Computed values

wurtzite CuCl in P6_3mc, #186; GFN1-xTB (tight binding); unit cell volume (4 atoms) 83.66 Å³
rhodochrosite (MnCO3) in R-3c, #167; GGA-PBE; unit cell volume (hexagonal axes, 30 atoms) 315.3 Å³; volume per atom 10.51 Å³
TlHg2CsSe4 in I222, #23; LAK; unit cell volume 588.6 Å³; number of formula units Z 2
Ga4NPAs2 in P-42m; GGA-PBEsol; unit cell volume (Z = 1) 150.1 Å³
CuLaO3 in Pm-3m, #221; TM; unit cell volume 56.97 Å³; number of atoms in the cell 5; volume per atom 11.39 Å³
FeTiTa4 in C2/m, #12; r²SCAN; unit cell volume 199.4 Å³; number of atoms in the cell 12
RbCsTe3 in Cmc2_1, #36; HSE; unit cell volume (Z = 4) 899.4 Å³; volume per atom 44.97 Å³
V3Na2O6 in Cm, #8; r²SCAN; unit cell volume (22 atoms) 247.1 Å³; volume per atom 11.23 Å³
LaYO3 in P3m1; LDA; unit cell volume 71.74 Å³; number of formula units Z 1; volume per atom 14.35 Å³
Zn2Pd3Ti in P4/mmm, #123; r²SCAN; unit cell volume 86.52 Å³; number of atoms in the cell 6; volume per atom 14.42 Å³
Si3GeC2 in Cmc2_1, #36; r²SCAN; unit cell volume 316.6 Å³; number of formula units Z 4
ZrHfGe2O8 in Cm, #8; GGA-PBEsol; unit cell volume 301.9 Å³; number of formula units Z 2; volume per atom 12.58 Å³